| Crystal | Symmetry | Theory | Remark | Result |
|---|---|---|---|---|
| BiInN2 | Pnma | r2SCAN+rVV10 | - | cell volume 271.8 Å³; number of atoms in the cell 16 |
| Na4Ni2Mn3O10 | C2 | DFT-PBE | - | cell volume (Z = 2) 405.8 Å³ |
| NbTiSe4 | Pmn21 | DFT (r2SCAN) | - | cell volume 266.8 Å³; number of atoms in the cell 12 |
| SrGa2 | P6/mmm | r2SCAN+D3(BJ)-ATM | - | cell volume 75.99 Å³; number of formula units Z 1; volume per atom 25.33 Å³ |
| Ta3W2CN4 | P3m1 | r2SCAN+SOC | - | cell volume 106.0 Å³; number of formula units Z 1 |
| ordered Mg0.5Cd0.25Hg0.25Se | Pm | DFT (r2SCAN) | - | cell volume (8 atoms) 230.8 Å³ |
| L12-ordered Au3Cu | - | PBEsol+D3(BJ) | - | cell volume (Z = 1) 61.63 Å³ |
| ZrSn2Se6 | C2/m | rVV10 | - | cell volume (18 atoms) 484.2 Å³; volume per atom 26.90 Å³ |
| Ho2Ir5B4 | Fmmm | r2SCAN+rVV10 | - | cell volume 597.1 Å³; number of formula units Z 4; volume per atom 13.57 Å³ |
| Sr3La3AlGa2Si3 | C2 | DFT (r2SCAN) | - | cell volume (Z = 2) 679.6 Å³ |
| InSe | Pnnm | DFT-PBEsol | doubtful: it relaxed to a cell whose proportions differ from the given one's by over 8% | cell volume (Z = 4) 203.9 Å³; volume per atom 25.49 Å³ |
| CoPt6Al | P4/mmm | PET-OMat-S (machine-learned potential) | - | cell volume 118.8 Å³; number of atoms in the cell 8 |
| Hf3ZrNb2N6 | P3m1 | DFT-PBE | - | cell volume 137.7 Å³; number of formula units Z 1; volume per atom 11.47 Å³ |
| RhCuZn2 | Fm-3m | DFT (r2SCAN) | - | cell volume (16 atoms) 206.6 Å³; volume per atom 12.91 Å³ |
| Rh2O3 | Pbcn | DFT (r2SCAN) | - | cell volume 203.0 Å³; number of atoms in the cell 20 |
| Al6B | Cmcm | DFT (r2SCAN) | - | cell volume (140 atoms) 2051 Å³ |
| Ti2MoC2N | P-3m1 | DFT (r2SCAN) | - | cell volume (Z = 1) 59.76 Å³ |
| TiNb3 | Cmcm | DFT (r2SCAN) | - | cell volume (Z = 4) 284.2 Å³ |
| CaTiO2F2 | R3m | revPBE | - | cell volume (hexagonal axes) 219.3 Å³; number of formula units Z 3 |
| Ba2HgP2 | Cmc21 | DFT-PBEsol | - | cell volume 586.4 Å³; number of formula units Z 4 |
| InGa2B2As5 | R3m | HSE12s | - | cell volume (hexagonal axes) 600.9 Å³; number of atoms in the cell 30 |
| half-Heusler MgCuSn | - | PET-OMAD-S (machine-learned potential) | - | cell volume (12 atoms) 232.6 Å³ |
| Sc3Co4Zn | R-3m | SevenNet-0 (machine-learned potential) | - | cell volume (hexagonal axes) 341.7 Å³; number of atoms in the cell 24 |
| RaBaSiS4 | Pnma | r2SCAN+rVV10 | - | cell volume (Z = 4) 780.6 Å³; volume per atom 27.88 Å³ |